MgCdSeS (P3m1) by r2SCAN -> bulk modulus B 54 GPa
Sr2CmSbO6 (P2_1/c) by r2SCAN -> principal component of the electric field gradient at the strontium site -4.98 ×10²¹ V/m², Sr quadrupolar asymmetry parameter η_Q 0.15, modulus of the strontium nuclear quadrupole coupling e²Qq/h 36.7 MHz, Sr NQR frequency ν_NQR (highest line) 6.11 MHz, principal component of the electric field gradient at the antimony site 1.08 ×10²¹ V/m², Sb quadrupolar asymmetry parameter η_Q 0.93
olivine-type Ca2SnS4 by r²SCAN+rVV10 -> energy above the ground-state hull 22 meV/atom, E_coh per atom 4.51 eV per atom, density ρ 2.94 g/cm^3, heat of formation with spin-orbit effects included -1.620 eV per atom; vs experiment: density = 2.9256 g/cm³ (orthorhombic, calculated from X-ray cell)
zirconium(IV) oxide (Pca2_1), Ca(Zr) defect, 25% Ca doping by r2SCAN -> net spin magnetic moment per cell 2 Bohr magnetons, maximum local spin moment 0.638 Bohr magnetons
AlN (F-43m) by evGW0@r²SCAN -> calculated energy gap 4.9 eV; vs experiment: band gap = 5.34 eV (zincblende)
SrLaMgTaO6 (Pc), Al(Mg) defect, defect formation energy minimized over growth conditions by r²SCAN with HSE06 band edges (remark: further charges may be stable) -> formation energy ΔE_f with the Fermi level at the center of the bandgap -0.81 eV
CdCl2-type anhydrous magnesium chloride, two-dimensional crystal, 4-layer by PBEsol+D3 -> cleaving energy 0.2 J/m^2
NdNi2Al3 (P6/mmm), Al and Ni on each other's sites, charge: 0 by r2SCAN -> total energy change on exchanging the positions of two nearby atoms 0.86 eV